Simulation summary

Zn$_{4}$H$_{2}$SCl$_{4}$ (space group #186) by HSE → total spin moment 0.00 μB per formula unit
Na$_{2}$MgI$_{4}$ (space group #82) by r²SCAN → magnetic moment per formula unit 0.00 μB
MnN (space group F-43m) by r2SCAN+rVV10 → net moment per formula unit 0.00 μB
Sc$_{3}$S (space group #63) by r²SCAN → total magnetization per formula unit 0.00 μB
TbTi4N6 (space group Cmcm) by GGA-PBEsol (remark: 4f moments left out) → magnetic moment 0.00 μB per formula unit
Ra$_{2}$BeF$_{6}$ (space group #225) by r²SCAN → magnetic moment per formula unit 0.00 μB
Cs2CrGeCl6 (space group I4/mmm) by r2SCAN+U+rVV10 → total spin moment 0.00 μB/formula unit
RbVRe$_{2}$O$_{8}$ (space group #164) by PBE+U (remark: another spin order may be lower) → magnetic moment 2.00 μB per formula unit
HfZr3Cr2Mn6 (space group R3m) by LDA (remark: another spin order may be lower) → total spin moment 2.92 μB/formula unit
V$_{3}$CAs (space group #63) by r²SCAN → magnetic moment 0.00 μB per formula unit
RuNbO$_{4}$ (space group #65) by BLYP → total magnetic moment per formula unit 0.00 μB
tetragonal ruthenium sesquisilicide by r2SCAN+rVV10 → net moment 0.00 μB/formula unit